OsPPo (space group P2$_{1}$/c) / DFT-r2SCAN / net moment: 0.00 μB/formula unit
CsNaV$_{2}$Si$_{4}$O$_{12}$ (space group C2/m) / r²SCAN+U / magnetic moment per formula unit: 0.00 μB
lanthanum ditelluride (space group I4/mmm) / DFT-PBE / net magnetic moment: 0.00 μB/formula unit
RbCu3O2 (space group P-3m1) / r²SCANh / total spin moment: 0.00 μB/formula unit
BaSrPdAl (space group P3m1) / DFT-r2SCAN / net magnetic moment: 0.53 μB per formula unit
Sb(SeO3)F3 (space group P3) / vdW-DF-cx / magnetic moment per formula unit: 0.00 μB
Gd$_{8}$TaNb$_{7}$O$_{32}$ (space group C2) / DFT-r2SCAN (remark: the magnetic order is undecided) / total spin moment: 0.00 μB/formula unit
NiPd (space group R$\bar{3}$m) / DFT-PBE / net magnetic moment: 1.01 μB/formula unit